Computed values

r2SCAN predicts that hexagonal LuMoGe (P-62m, #189) has a largest site-resolved magnetic moment of 0.80 Bohr magnetons, a magnetisation μ0M of 0.00 T, a modulus of the electron spin polarization P(EF) of 0.00 % and an energy advantage of parallel spin alignment over the best alternative arrangement of -8 meV per magnetic atom. r2SCAN gives Nb4VN6 (P-6c2) a largest site-resolved magnetic moment of 1.12 Bohr magnetons, a magnetisation μ0M of 0.11 T, a modulus of the electron spin polarization P(EF) of 69 % and an energy advantage of parallel spin alignment over the best alternative arrangement of 19 meV per magnetic atom. HSE06 gives Fe3ScO6 (C2/c) a largest site-resolved magnetic moment of 3.98 Bohr magnetons, a magnetisation μ0M of 0.00 T and an energy advantage of parallel spin alignment over the best alternative arrangement of -215 meV per magnetic atom. r2SCAN+U predicts that tetragonal CrSbO₄ (chromium antimonate) (I4₁md, #109) has a largest site-resolved magnetic moment of 2.41 Bohr magnetons, a magnetisation μ0M of 0.00 T and an energy advantage of parallel spin alignment over the best alternative arrangement of -9 meV per magnetic atom. r2SCAN gives orthorhombic Lu₂Co₃O₇ (Pnnm, #58) (remark: the magnetic order is undecided) a largest site-resolved magnetic moment of 2.52 Bohr magnetons, a magnetisation μ0M of 0.00 T and an energy advantage of parallel spin alignment over the best alternative arrangement of -54 meV per magnetic atom. r2SCAN+U gives orthorhombic Sr₄CrV₃O₁₂ (Cmmm, #65) a largest site-resolved magnetic moment of 2.26 Bohr magnetons, a magnetisation μ0M of 0.00 T and an energy advantage of parallel spin alignment over the best alternative arrangement of -35 meV per magnetic atom. r2SCAN predicts that LiNdCu2O4 (P42/mmc) (remark: 4f moments left out) has a largest site-resolved magnetic moment of 0.55 Bohr magnetons, a magnetisation μ0M of 0.00 T and an energy advantage of parallel spin alignment over the best alternative arrangement of -51 meV per magnetic atom. r2SCAN+U predicts that monoclinic Ba₂NiPdO₅ (P2₁/c, #14) has a largest site-resolved magnetic moment of 0.87 Bohr magnetons, a magnetisation μ0M of 0.00 T and an energy advantage of parallel spin alignment over the best alternative arrangement of -9 meV per magnetic atom. r2SCAN predicts that monoclinic Mg₃IrO₅ (C2/m, #12) has a largest site-resolved magnetic moment of 0.46 Bohr magnetons, a magnetisation μ0M of 0.00 T and an energy advantage of parallel spin alignment over the best alternative arrangement of -9 meV per magnetic atom. r2SCAN gives triclinic Pb₁₆AuZr₁₂Ti₃O₄₈ (P1, #1) (remark: the magnetic order is undecided) a largest site-resolved magnetic moment of 0.34 Bohr magnetons, a magnetisation μ0M of 0.01 T and an energy advantage of parallel spin alignment over the best alternative arrangement of 0.0 meV per magnetic atom. r2SCAN predicts that KCrN2 (R32) (remark: the magnetic order is undecided) has a largest site-resolved magnetic moment of 0.56 Bohr magnetons, a magnetisation μ0M of 0.00 T, a modulus of the electron spin polarization P(EF) of 0.00 % and an energy advantage of parallel spin alignment over the best alternative arrangement of -6 meV per magnetic atom. r2SCAN predicts that orthorhombic W₂FePd (Cmme, #67) (remark: the magnetic order is undecided) has a largest site-resolved magnetic moment of 3.08 Bohr magnetons, a magnetisation μ0M of 0.00 T, a modulus of the electron spin polarization P(EF) of 0.00 % and an energy advantage of parallel spin alignment over the best alternative arrangement of -3 meV per magnetic atom. r2SCAN gives monoclinic Bi₂Mn₄O₉ (C2/c, #15) a largest site-resolved magnetic moment of 3.27 Bohr magnetons, a magnetisation μ0M of 0.51 T and an energy advantage of parallel spin alignment over the best alternative arrangement of -46 meV per magnetic atom. r2SCAN gives orthorhombic Sc₃Fe₄Ge₄ (Immm, #71) a largest site-resolved magnetic moment of 2.55 Bohr magnetons, a magnetisation μ0M of 0.00 T, a modulus of the electron spin polarization P(EF) of 0.00 % and an energy advantage of parallel spin alignment over the best alternative arrangement of -50 meV per magnetic atom. r2SCAN predicts that tetragonal MnInAl₂ (I4/mcm, #140) has a largest site-resolved magnetic moment of 3.61 Bohr magnetons, a magnetisation μ0M of 0.00 T, a modulus of the electron spin polarization P(EF) of 0.00 % and an energy advantage of parallel spin alignment over the best alternative arrangement of -148 meV per magnetic atom. r2SCAN predicts that rhombohedral NaNi₂Pt₄Au₃ (R-3m, #166) has a largest site-resolved magnetic moment of 1.22 Bohr magnetons, a magnetisation μ0M of 0.00 T, a modulus of the electron spin polarization P(EF) of 0.00 % and an energy advantage of parallel spin alignment over the best alternative arrangement of -4 meV per magnetic atom. r2SCAN gives orthorhombic UPt₆Al (Cmmm, #65) a largest site-resolved magnetic moment of 1.49 Bohr magnetons, a magnetisation μ0M of 0.13 T, a modulus of the electron spin polarization P(EF) of 62 % and an energy advantage of parallel spin alignment over the best alternative arrangement of 7 meV per magnetic atom. r2SCAN predicts that orthorhombic Ti₄Fe₇CuSn₂Ge₂ (Cmm2, #35) has a largest site-resolved magnetic moment of 2.17 Bohr magnetons, a magnetisation μ0M of 0.08 T, a modulus of the electron spin polarization P(EF) of 13 % and an energy advantage of parallel spin alignment over the best alternative arrangement of -36.9 meV per magnetic atom. r2SCAN predicts that tetragonal Ge₂Ru₃O₁₀ (P-42₁m, #113) has a largest site-resolved magnetic moment of 0.91 Bohr magnetons and a magnetisation μ0M of 0.00 T. r2SCAN predicts that Fe6CoGe (Fm-3m) has a largest site-resolved magnetic moment of 2.81 Bohr magnetons, a magnetisation μ0M of 2.18 T, a modulus of the electron spin polarization P(EF) of 57 % and an energy advantage of parallel spin alignment over the best alternative arrangement of 117 meV per magnetic atom. r2SCAN gives Ba4Fe2S4I5 (I4/m) (remark: the magnetic order is undecided) a largest site-resolved magnetic moment of 3.22 Bohr magnetons and a magnetisation μ0M of 0.00 T. r2SCAN+U predicts that orthorhombic CuTi₂MoO₆ (Pmma, #51) (remark: the magnetic order is undecided) has a largest site-resolved magnetic moment of 1.16 Bohr magnetons, a magnetisation μ0M of 0.00 T, a modulus of the electron spin polarization P(EF) of 0.00 % and an energy advantage of parallel spin alignment over the best alternative arrangement of -1 meV per magnetic atom. r2SCAN predicts that BaY2O2 (I4/mmm) (remark: the magnetic order is undecided) has a largest site-resolved magnetic moment of 0.08 Bohr magnetons, a magnetisation μ0M of 0.01 T and a modulus of the electron spin polarization P(EF) of 24 %. r2SCAN+U predicts that triclinic FePtInO₅ (P-1, #2) has a largest site-resolved magnetic moment of 3.75 Bohr magnetons, a magnetisation μ0M of 0.00 T and an energy advantage of parallel spin alignment over the best alternative arrangement of -15 meV per magnetic atom. r2SCAN+U gives Ga2CrO5 (P-1) (remark: the magnetic order is undecided) a largest site-resolved magnetic moment of 1.53 Bohr magnetons, a magnetisation μ0M of 0.27 T and an energy advantage of parallel spin alignment over the best alternative arrangement of -1 meV per magnetic atom. HSE06 gives orthorhombic MgCo₂O₃ (Cmmm, #65) a largest site-resolved magnetic moment of 2.61 Bohr magnetons, a magnetisation μ0M of 0.00 T and an energy advantage of parallel spin alignment over the best alternative arrangement of -75 meV per magnetic atom. r2SCAN gives Zr3Ni2Zn (Fd-3m) (remark: the magnetic order is undecided) a largest site-resolved magnetic moment of 0.21 Bohr magnetons, a magnetisation μ0M of 0.13 T, a modulus of the electron spin polarization P(EF) of 5 % and an energy advantage of parallel spin alignment over the best alternative arrangement of 2 meV per magnetic atom. r2SCAN gives GdNi7O12 (Im-3) (remark: the magnetic order is undecided) a largest site-resolved magnetic moment of 6.92 Bohr magnetons, a magnetisation μ0M of 0.00 T, a modulus of the electron spin polarization P(EF) of 91 % and an energy advantage of parallel spin alignment over the best alternative arrangement of 0.0 meV per magnetic atom. r2SCAN predicts that tetragonal Ba₆Sb₂O (I4/mcm, #140) has a largest site-resolved magnetic moment of 0.41 Bohr magnetons, a magnetisation μ0M of 0.06 T and a modulus of the electron spin polarization P(EF) of 77 %. r2SCAN gives orthorhombic VCoAs (Pnma, #62) a largest site-resolved magnetic moment of 1.70 Bohr magnetons and a magnetisation μ0M of 0.00 T. r2SCAN gives monoclinic Cu₇PdSb₈F₄₈ (C2/m, #12) (remark: the magnetic order is undecided) a largest site-resolved magnetic moment of 0.89 Bohr magnetons, a magnetisation μ0M of 0.00 T and a modulus of the electron spin polarization P(EF) of 5 %. r2SCAN predicts that hexagonal Fe₆Ge₂B (P-62m, #189) has a largest site-resolved magnetic moment of 2.51 Bohr magnetons, a magnetisation μ0M of 1.56 T, a modulus of the electron spin polarization P(EF) of 72 % and an energy advantage of parallel spin alignment over the best alternative arrangement of 38 meV per magnetic atom.